Calculated properties

[Boltzmann equation in r²SCAN+rVV10] W7MoTe16 (Pm) (remark: without scattering by electrons; metallic, and in good metals electrons carry most of the heat; the lattice part leaves out scattering by electrons, so may be too high): κL anisotropy (max/min) at 300 K from the r²SCAN phonon BTE = 12.67, lowest directional κL at 300 K (r2SCAN, phonon BTE) = 1.06 W/mK, isotropic average of the lattice thermal conductivity tensor at 300 K (Boltzmann transport, r2SCAN meta-GGA) = 8.39 W/mK
[r2SCAN] Al6ScLa (P-6m2): Fermi-level DOS projected onto La 5d orbitals (per eV per La atom) = 0.49, Fermi-level DOS projected onto La 4f orbitals (per eV per La atom) = 0.097, Fermi-level DOS projected onto Sc 3d orbitals (per eV per Sc atom) = 0.75, Fermi-level DOS projected onto Al 3p orbitals (per eV per Al atom) = 0.23
[r2SCAN] NiLa2N (Cmcm): density of states at the Fermi energy = 0.50 per eV per atom
[r2SCAN] ThHfCo2H6 (R-3m): site-resolved magnetic moment (Hf) = -0.05 μB, site-resolved magnetic moment (Co) = 1.06 μB
[r²SCAN+rVV10] Cs3NdTm2Se6 (C2/m): effective mass of electrons = 0.47 m₀
[r²SCAN+rVV10] amorphous Nb62Ti23Zr15 oxide (remark: a learned potential made the glass): harmonic cV at 100 K = 0.204 kJ/(kg K), harmonic cV at 150 K = 0.315 kJ/(kg K), harmonic cV at 200 K = 0.400 kJ/(kg K), harmonic cV at 250 K = 0.464 kJ/(kg K), harmonic cV at 300 K = 0.512 kJ/(kg K), harmonic cV at 400 K = 0.574 kJ/(kg K)
[a learned potential] glassy Ge16Ga10Te74: mass density = 5.351 g/cm^3, atomic number density ρ0 = 28.512 atoms/nm³, average coordination number = 2.704
[r2SCAN] TaZrScO6 (P4_2nm): electron DOS effective mass = 5.5 m₀, effective conduction band density of states (300 K) = 3.2e+20 cm⁻³, gap to the next-higher conduction band = 0.00 eV, effective hole mass = 2.0 m₀, hole DOS effective mass = 2.0 m₀, valence band effective density of states Nv at 300 K = 7.3e+19 cm⁻³
[r²SCAN+rVV10 shifted to the HSE06 gap] C13H16N2O2S (P-1): E_onset (direct absorption, α = 1/μm) = 3.46 eV, computed E_onset − Eg = 0.22 eV, E_onset (direct absorption, α = 10/μm) = 3.60 eV, α_dir(589 nm) = 0.00 per μm, ideal solar cell efficiency η (thickness L = 0.5 μm, direct absorption) = 1.4 %
[r²SCAN+rVV10] AuZn(110)/Pd(110) junction: ideal work of separation (W_sep) = 3.76 J/m^2, shortest film–substrate distance = 2.56 Å, work function of the film minus that of the substrate = 0.00369 eV
[HSE06] wurtzite aluminum nitride, lithium-on-aluminum substitution next to interstitial hydrogen (Li_{Al}–H_{i}): charge-state transition level (+1/0) referenced to the VBM = 0.52 eV, charge-state transition level (+1/0) under the CBM = 5.08 eV, charge-state transition level (0/-1) referenced to the VBM = 1.08 eV, charge-state transition level (0/-1) under the CBM = 4.51 eV, charge-state transition level (-1/-3) referenced to the VBM = 5.03 eV, charge-state transition level (-1/-3) under the CBM = 0.57 eV
[r2SCAN] AgSrSeF (P4/nmm): maximum polar-mode LO frequency ωLO = 365 cm-1
[PBEsol] GaInSe2 (Fd-3m): atomic volume = 22.3 A^3/atom
[r²SCAN+rVV10 with HSE06 band edges] In2Mg2Se5 (P-3m1), magnesium vacancy (V_{Mg}): charge-state transition level (+4/+3) referenced to the VBM = 0.05 eV, charge-state transition level (+4/+3) under the CBM = 1.39 eV, charge-state transition level (+3/+2) referenced to the VBM = 0.35 eV, charge-state transition level (+3/+2) under the CBM = 1.10 eV, charge-state transition level (+2/0) referenced to the VBM = 0.53 eV, charge-state transition level (+2/0) under the CBM = 0.92 eV
[r2SCAN] NiCo2ScB (P4/mmm): shear elastic modulus = 87.7 GPa, Young's modulus of elasticity = 220 GPa, Poisson's ratio ν = 0.26, ρ = 6.65 g/cm^3, incompressibility K = 151 GPa, elastic anisotropy (universal index) = 0.96
[r2SCAN] SnAu4Sb2 (C2/c): zz component of the Sn electric-field-gradient tensor in its principal axis system = 14.6 ×10²¹ V/m², EFG asymmetry parameter η at the Sn site = 0.53, zz component of the Sb electric-field-gradient tensor in its principal axis system = -7.20 ×10²¹ V/m², EFG asymmetry parameter η at the Sb site = 0.32, absolute value of the nuclear quadrupole coupling constant of antimony = 94.5 MHz, highest-frequency Sb NQR line = 27.8 MHz